When CaCo2PAs [#107] is calculated with MACE-MPA-0 (machine-learned potential) (remark: doubtful: it relaxed to a cell whose proportions differ from the given one's by over 8%), the unit-cell volume is 160.3 Å³, the number of formula units Z is 2 and the volume per atom is 16.03 Å³.
When NaSrHfNbO6 [#216] is calculated with r²SCAN, the unit-cell volume is 524.0 Å³ and the number of atoms in the cell is 40.
When Ag3Cu2Pt2 [#69] is calculated with r²SCAN, the unit-cell volume is 420.0 Å³ and the number of atoms in the cell is 28.
When Sc3SnB [Pm-3m] is calculated with r²SCAN, the unit-cell volume (5 atoms) is 100.3 Å³.
We ran GGA-PBEsol on ZrCu2Ga [#225] and found that its unit-cell volume is 232.1 Å³ and its number of atoms in the cell is 16.
We ran MACE-MPA-0 (machine-learned potential) on GaAlNP [#156] and found that its unit-cell volume is 63.31 Å³ and its number of atoms in the cell is 4.
When Cs2Pt3Te2O12 [#12] is calculated with r²SCAN, the unit-cell volume is 776.0 Å³ and the number of formula units Z is 2.
We ran r²SCAN on Li3NbTe4 [#215] and found that its unit-cell volume is 292.2 Å³, its number of atoms in the cell is 8 and its volume per atom is 36.52 Å³.
We ran LAK on BaMn2As2 [#139] and found that its unit-cell volume (Z = 2) is 246.6 Å³ and its volume per atom is 24.66 Å³.
We ran GGA-PBE on NaSnClBr2 [P4/mmm] and found that its unit-cell volume is 188.7 Å³ and its number of formula units Z is 1.
We ran r²SCAN on Cr5SnSe8 [Cm] and found that its unit-cell volume is 615.2 Å³ and its number of formula units Z is 2.
When HfSi4C5 [#156] is calculated with PET-OMat-S (machine-learned potential), the unit-cell volume (Z = 1) is 115.9 Å³.
We ran MACE-MPA-0 (machine-learned potential) on ScCuMn2S4 [#123] and found that its unit-cell volume (8 atoms) is 131.3 Å³.
When BaNiF6 [#166] is calculated with r2SCAN+rVV10, the unit-cell volume (hexagonal axes) is 316.6 Å³, the number of atoms in the cell is 24 and the volume per atom is 13.19 Å³.
We ran r²SCAN on ordered In0.5Ga0.25Al0.25P [#156] and found that its unit-cell volume (8 atoms) is 184.2 Å³ and its volume per atom is 23.02 Å³.
We ran DFT-LDA on TaHfC2 [#123] and found that its unit-cell volume is 45.20 Å³ and its number of formula units Z is 1.
When Sc5As4Se [#71] is calculated with r²SCAN, the unit-cell volume is 409.4 Å³ and the number of formula units Z is 2.
When Cu5Pd2O8 [#12] is calculated with r²SCAN, the unit-cell volume is 378.0 Å³ and the number of atoms in the cell is 30.
We ran r²SCAN on NbRh5Ge [#123] and found that its unit-cell volume (Z = 1) is 104.4 Å³ and its volume per atom is 14.91 Å³.
We ran r²SCAN on TiH3 [#223] and found that its unit-cell volume is 45.52 Å³, its number of atoms in the cell is 8 and its volume per atom is 5.690 Å³.
When KLaTi2O6 [Amm2] is calculated with GGA-PBEsol, the unit-cell volume is 235.6 Å³ and the number of atoms in the cell is 20.
When RbK3Np2Se6 [#12] is calculated with r2SCAN+rVV10, the unit-cell volume is 755.0 Å³, the number of formula units Z is 2 and the volume per atom is 31.46 Å³.
When Cu3Ag3O2 [#1] is calculated with BEEF-vdW, the unit-cell volume is 111.8 Å³ and the number of formula units Z is 1.
When SrAl2PbO6 [#123] is calculated with GGA-PBE, the unit-cell volume (10 atoms) is 111.6 Å³ and the volume per atom is 11.16 Å³.
We ran GGA-PBEsol on Hg2MgTe3 [#164] and found that its unit-cell volume is 161.3 Å³ and its number of atoms in the cell is 6.
When hcp Cd is calculated with GGA-PBE, the unit-cell volume is 45.34 Å³ and the number of atoms in the cell is 2.
When KCu3WS4 [#4] is calculated with r2SCANh, the unit-cell volume is 1265 Å³ and the number of atoms in the cell is 54.
We ran PET-OMat-S (machine-learned potential) on MoRu [#221] and found that its unit-cell volume is 30.10 Å³ and its number of atoms in the cell is 2.
We ran r2SCAN+U on MgAs2O6 [P-31m] and found that its unit-cell volume is 89.64 Å³ and its number of formula units Z is 1.
When Cd2GeS4 [#82] is calculated with r²SCAN, the unit-cell volume is 335.3 Å³, the number of atoms in the cell is 14 and the volume per atom is 23.95 Å³.
We ran PBE0 on rutile SnO2 [#136] and found that its unit-cell volume (Z = 2) is 72.06 Å³.
We ran r²SCAN on CaLaAuCu [F-43m] and found that its unit-cell volume is 387.8 Å³, its number of atoms in the cell is 16 and its volume per atom is 24.24 Å³.